When IrNi4Sc (space group F-43m) is calculated with r²SCAN, the reflectivity for light of wavelength 450 nm is 61 %, the reflectivity for light of wavelength 550 nm is 57 %, the reflectivity for light of wavelength 633 nm is 62 % and the reflectivity for light of wavelength 650 nm is 63 %. We ran r²SCAN on PdNiLa2Ge4 (space group Amm2) and found that its reflectivity for light of wavelength 450 nm is 45 %, its reflectivity for light of wavelength 550 nm is 48 %, its reflectivity for light of wavelength 633 nm is 47 % and its reflectivity for light of wavelength 650 nm is 48 %. When AlNiCe (space group P-62m) is calculated with r²SCAN, the reflectivity for light of wavelength 450 nm is 57 %, the reflectivity for light of wavelength 550 nm is 51 %, the reflectivity for light of wavelength 633 nm is 53 % and the reflectivity for light of wavelength 650 nm is 54 %. When In3Pd4Sc (space group I4/mmm) is calculated with r²SCAN, the reflectivity for light of wavelength 450 nm is 47 %, the reflectivity for light of wavelength 550 nm is 52 %, the reflectivity for light of wavelength 633 nm is 51 % and the reflectivity for light of wavelength 650 nm is 52 %. We ran r²SCAN on PdNbS2 (space group P6_3/mmc) and found that its reflectivity for light of wavelength 450 nm is 31 %, its reflectivity for light of wavelength 550 nm is 33 %, its reflectivity for light of wavelength 633 nm is 37 % and its reflectivity for light of wavelength 650 nm is 38 %. When Sc3Ru2Ga (space group P4/mmm) is calculated with r²SCAN, the reflectivity for light of wavelength 450 nm is 44 %, the reflectivity for light of wavelength 550 nm is 46 %, the reflectivity for light of wavelength 633 nm is 48 % and the reflectivity for light of wavelength 650 nm is 49 %. We ran r²SCAN on Pd3CoTi4 (space group P4/mmm) and found that its reflectivity for light of wavelength 450 nm is 46 %, its reflectivity for light of wavelength 550 nm is 45 %, its reflectivity for light of wavelength 633 nm is 53 % and its reflectivity for light of wavelength 650 nm is 54 %. When GaZr2P (space group Cmcm) is calculated with r²SCAN, the reflectivity for light of wavelength 450 nm is 46 %, the reflectivity for light of wavelength 550 nm is 46 %, the reflectivity for light of wavelength 633 nm is 45 % and the reflectivity for light of wavelength 650 nm is 45 %. When Mg5BaGe2 (space group Immm) is calculated with r²SCAN, the reflectivity for light of wavelength 450 nm is 58 %, the reflectivity for light of wavelength 550 nm is 55 %, the reflectivity for light of wavelength 633 nm is 52 % and the reflectivity for light of wavelength 650 nm is 52 %. When Zn5Pd3La2 (space group Ibam) is calculated with r²SCAN, the reflectivity for light of wavelength 450 nm is 52 %, the reflectivity for light of wavelength 550 nm is 62 %, the reflectivity for light of wavelength 633 nm is 65 % and the reflectivity for light of wavelength 650 nm is 66 %. We ran r²SCAN on IrNb2Ti2 (space group I4/mmm) and found that its reflectivity for light of wavelength 450 nm is 54 %, its reflectivity for light of wavelength 550 nm is 62 %, its reflectivity for light of wavelength 633 nm is 66 % and its reflectivity for light of wavelength 650 nm is 67 %. When NiZrSi (space group Pnma) is calculated with r²SCAN, the reflectivity for light of wavelength 450 nm is 49 %, the reflectivity for light of wavelength 550 nm is 48 %, the reflectivity for light of wavelength 633 nm is 51 % and the reflectivity for light of wavelength 650 nm is 51 %.